Calculated properties

Crystal	Space group	Case	Functional	Remark	Result
PdSe6Br2	P-1, #2	holes	r²SCAN+SOC	The undoped crystal's own electrons and holes change the coefficient by 10 μV/K or more up to 10¹⁹ per cm³ at 900 K, and the second set's often at heavier doping and lower temperature too. Those values hang on the gap, and on giving electrons and holes the same relaxation time. r2SCAN usually makes a gap too narrow. HSE06 gives these bands a gap of 1.60 eV	Seebeck coefficient (1e+18 cm⁻³ doping, 600 K) 639 μV/K; Seebeck coefficient (1e+19 cm⁻³ doping, 600 K) 444 μV/K; Seebeck coefficient (1e+20 cm⁻³ doping, 600 K) 253 μV/K; Seebeck coefficient (1e+21 cm⁻³ doping, 600 K) 102 μV/K
CuC2N3	Cmcm	holes	HSE06+SOC	-	Seebeck coefficient (1e+18 cm⁻³ doping, 600 K) 759 μV/K; Seebeck coefficient (1e+19 cm⁻³ doping, 600 K) 561 μV/K; Seebeck coefficient (1e+20 cm⁻³ doping, 600 K) 364 μV/K; Seebeck coefficient (1e+21 cm⁻³ doping, 600 K) 177 μV/K
MgHg2CdTe4	I-42m, #121	holes	HSE06+SOC	-	Seebeck coefficient (1e+18 cm⁻³ doping, 600 K) 560 μV/K; Seebeck coefficient (1e+19 cm⁻³ doping, 600 K) 364 μV/K; Seebeck coefficient (1e+20 cm⁻³ doping, 600 K) 178 μV/K; Seebeck coefficient (1e+21 cm⁻³ doping, 600 K) 62 μV/K
ZnAlON	Pca2_1, #29	mobile electrons	r²SCAN+SOC	-	Seebeck coefficient (1e+18 cm⁻³ doping, 600 K) -434 μV/K; Seebeck coefficient (1e+19 cm⁻³ doping, 600 K) -241 μV/K; Seebeck coefficient (1e+20 cm⁻³ doping, 600 K) -87 μV/K
CrB-type VB	Cmcm	holes	r²SCAN+SOC	The undoped crystal's own electrons and holes change the coefficient by 10 μV/K or more up to 10²¹ per cm³ at 300 K, up to 10²¹ at 600 K and up to 10²¹ at 900 K, and the second set's often at heavier doping and lower temperature too. Those values, of which some even have their sign reversed, hang on the overlap, and on giving electrons and holes the same relaxation time. r2SCAN can close a real gap. HSE06 gives these bands no gap	Seebeck coefficient (1e+18 cm⁻³ doping, 600 K) -31 μV/K; Seebeck coefficient (1e+19 cm⁻³ doping, 600 K) -31 μV/K; Seebeck coefficient (1e+20 cm⁻³ doping, 600 K) -32 μV/K; Seebeck coefficient (1e+21 cm⁻³ doping, 600 K) -33 μV/K
HfRuIrAl	F-43m	electrons	HSE06+SOC	-	Seebeck coefficient (1e+18 cm⁻³ doping, 600 K) -301 μV/K; Seebeck coefficient (1e+19 cm⁻³ doping, 600 K) -478 μV/K; Seebeck coefficient (1e+20 cm⁻³ doping, 600 K) -290 μV/K; Seebeck coefficient (1e+21 cm⁻³ doping, 600 K) -105 μV/K
BeCdSn2As4	I-42m	holes	HSE06+SOC	-	Seebeck coefficient (1e+18 cm⁻³ doping, 600 K) 540 μV/K; Seebeck coefficient (1e+19 cm⁻³ doping, 600 K) 359 μV/K; Seebeck coefficient (1e+20 cm⁻³ doping, 600 K) 191 μV/K; Seebeck coefficient (1e+21 cm⁻³ doping, 600 K) 76 μV/K
BaSr2O3	Immm, #71	mobile electrons	HSE06+SOC	-	Seebeck coefficient (1e+18 cm⁻³ doping, 600 K) -598 μV/K; Seebeck coefficient (1e+19 cm⁻³ doping, 600 K) -401 μV/K; Seebeck coefficient (1e+20 cm⁻³ doping, 600 K) -214 μV/K; Seebeck coefficient (1e+21 cm⁻³ doping, 600 K) -67 μV/K
La3YO6	Ia-3, #206	holes	HSE06+SOC	-	Seebeck coefficient (1e+18 cm⁻³ doping, 600 K) 681 μV/K; Seebeck coefficient (1e+19 cm⁻³ doping, 600 K) 483 μV/K; Seebeck coefficient (1e+20 cm⁻³ doping, 600 K) 290 μV/K; Seebeck coefficient (1e+21 cm⁻³ doping, 600 K) 124 μV/K
Ba2MgB6O12	R-3, #148	mobile electrons	HSE06+SOC	-	Seebeck coefficient (1e+18 cm⁻³ doping, 600 K) -507 μV/K; Seebeck coefficient (1e+19 cm⁻³ doping, 600 K) -311 μV/K; Seebeck coefficient (1e+20 cm⁻³ doping, 600 K) -135 μV/K; Seebeck coefficient (1e+21 cm⁻³ doping, 600 K) -71 μV/K
CuAlSiSe4	I-4	electrons	r²SCAN+SOC	-	Seebeck coefficient (1e+18 cm⁻³ doping, 600 K) -650 μV/K; Seebeck coefficient (1e+19 cm⁻³ doping, 600 K) -452 μV/K; Seebeck coefficient (1e+20 cm⁻³ doping, 600 K) -258 μV/K; Seebeck coefficient (1e+21 cm⁻³ doping, 600 K) -107 μV/K
CaGaTaO5	C2/c, #15	holes	HSE06+SOC	-	Seebeck coefficient (1e+18 cm⁻³ doping, 600 K) 773 μV/K; Seebeck coefficient (1e+19 cm⁻³ doping, 600 K) 575 μV/K; Seebeck coefficient (1e+20 cm⁻³ doping, 600 K) 377 μV/K; Seebeck coefficient (1e+21 cm⁻³ doping, 600 K) 184 μV/K